omeiite (OsAs2), hole carriers | r2SCAN with spin–orbit coupling (remark: The undoped crystal's own electrons and holes change the coefficient by 10 μV/K or more up to 10¹⁸ per cm³ at 600 K and up to 10¹⁹ at 900 K, and the second set's often at heavier doping and lower temperature too. Those values, of which some even have their sign reversed, hang on the gap, and on giving electrons and holes the same relaxation time. r2SCAN usually makes a gap too narrow. HSE06 gives these bands a gap of 1.20 eV) | largest ratio of power factor to scattering time at 300 K 17 ×10¹⁰ W/(m K² s) | largest ratio of power factor to scattering time at 600 K 40 ×10¹⁰ W/(m K² s) | largest ratio of power factor to scattering time at 900 K 61 ×10¹⁰ W/(m K² s)